Calculated properties

formula	symmetry	functional	result
Y2CuB2	Cmmm	r²SCAN	resistivity–mean free path product along the worst axis 15.7 ×10⁻¹⁶ Ω m²; spin polarisation of the current 3 %
Sc4PTe2Se	P2/m, no. 10	r²SCAN	resistivity–mean free path product along the worst axis 46.8 ×10⁻¹⁶ Ω m²
Y3IrAu2Zn3	P-62m	r²SCAN	resistivity–mean free path product along the worst axis 19.9 ×10⁻¹⁶ Ω m²
Sr2MgNi2	Immm	r²SCAN	resistivity–mean free path product along the worst axis 27.3 ×10⁻¹⁶ Ω m²
V5W2Mo	I4/mmm, no. 139	r²SCAN	resistivity–mean free path product along the worst axis 10.4 ×10⁻¹⁶ Ω m²
HfMnGe	I4/mmm, no. 139	r²SCAN	resistivity–mean free path product along the worst axis 30.1 ×10⁻¹⁶ Ω m²
Sr4InP	C2/c	r²SCAN	resistivity–mean free path product along the worst axis 199 ×10⁻¹⁶ Ω m²; spin polarisation of the current 79 %
YCuP2	P4/nmm, no. 129	r²SCAN	resistivity–mean free path product along the worst axis 293 ×10⁻¹⁶ Ω m²
Sr3CoMn2O9	C2/m, no. 12	r²SCAN+U	resistivity–mean free path product along the worst axis 44.1 ×10⁻¹⁶ Ω m²; spin polarisation of the current -100 %
LaSc4Zn5	P4/mmm, no. 123	r²SCAN	resistivity–mean free path product along the worst axis 43.0 ×10⁻¹⁶ Ω m²
Y6Rh5Ag	Immm, no. 71	r²SCAN	resistivity–mean free path product along the worst axis 19.1 ×10⁻¹⁶ Ω m²
Pd2AuIn2	Cmc2_1, no. 36	r²SCAN	resistivity–mean free path product along the worst axis 18.2 ×10⁻¹⁶ Ω m²
La4FeCl5	C2/m, no. 12	r²SCAN+rVV10	resistivity–mean free path product along the worst axis 303 ×10⁻¹⁶ Ω m²; spin polarisation of the current 10 %
Y2ZnGa2	C2/m, no. 12	r²SCAN	resistivity–mean free path product along the worst axis 33.8 ×10⁻¹⁶ Ω m²; spin polarisation of the current 11 %
Sc2CSb	P6_3/mmc, no. 194	r²SCAN	resistivity–mean free path product along the worst axis 142 ×10⁻¹⁶ Ω m²
Zr2Pd3Zn	P4mm, no. 99	r²SCAN	resistivity–mean free path product along the worst axis 25.3 ×10⁻¹⁶ Ω m²